Computed values

| Crystal | Symmetry | Functional | Result |
|---|---|---|---|
| TaOsSb3 (tantalum osmium antimonide) | P-4c2, #116 | DFT (r2SCAN) | unit cell volume 425.0 Å³; number of atoms in the cell 20 |
| SrMg4 | I4/m | DFT-PBEsol | conventional cell volume 273.9 Å³; number of formula units Z 2; volume per atom 27.39 Å³ |
| NbPd6Sn intermetallic | P4/mmm, #123 | r²SCAN+SOC | unit cell volume (8 atoms) 125.3 Å³; volume per atom 15.67 Å³ |
| Al16GeAs15 | I-43m | DFT (r2SCAN) | cell volume V 1470 Å³; number of atoms in the cell 64 |